Calculated properties

| crystal | symmetry | case | theory | remark | result |
|---|---|---|---|---|---|
| ZnMgSe2 | P-4m2, #115 | - | r2SCAN+rVV10 | - | formation energy relative to the convex hull 30 meV per atom; E_coh per atom 3.35 eV/atom; D_calc 4.25 g cm⁻³ |
| Al2CuNi3Hf2 | P3m1, #156 | - | OFR2 | - | calculated band-gap energy 0.00 eV |
| TaMoBe4 | P-3m1 | - | r2SCAN | - | D_calc 7.93 g cm⁻³; energy relative to competing phases 18 meV per atom; E_coh per atom 5.08 eV/atom; density of states at the Fermi level 0.32 per eV per atom |
| In2CoSe4 | I-4, #82 | - | r2SCAN+rVV10 | - | shortest Co–Se bond length 2.41 Å; shortest In–Se bond length 2.60 Å |
| α-quartz silica | P3_221, #154 | Hf_{Si}–V_{O} pair | HSE06 | shallow levels aren't counted | q_min (most negative stable charge) -1 e |
| YTa3O9 | P21/m | holes | HSE06 + spin-orbit coupling | - | max. power factor/τ (T = 300 K) 23 ×10¹⁰ W/(m K² s); max. power factor/τ (T = 600 K) 28 ×10¹⁰ W/(m K² s); max. power factor/τ (T = 900 K) 27 ×10¹⁰ W/(m K² s) |
| AgYSe2 | C2/m, #12 | under biaxial strain of +0.5% in the (010) plane | HSE06 | - | calculated minimum direct band gap 2.650 eV |
| Ga4AsPSb2 | I-4, #82 | - | PBEsol | - | V/N 24.6 Å³ per atom |
| calcium niobium oxynitride (CaNbO2N) | P2_1/c, #14 | - | r2SCAN | - | absolute value of eQV_zz/h at the nitrogen nucleus 1.74 MHz; highest N NQR frequency 1.46 MHz |
| calcium ruthenium trioxide (CaRuO3) | - | film, in (001) orientation,, ≈8 Å thick, O → Se substitution at the outermost O sites | PBEsol | - | calculated band-gap energy 0.00 eV |
| amorphous Ta2O5 | - | Zr_{Ta} defect | HSE06 | this method failed its lab check; a learned potential made the glass; the carrier often lies away from the defect | standard deviation over sites of the -1/-2 transition level above the valence band edge 0.13 eV |
| (10-10) GaZnNi4Hf2 surface | P-3m1, #164 | film thickness 10.5 Å | vdW-DF3-opt2 | - | vacuum work function 4.13 eV |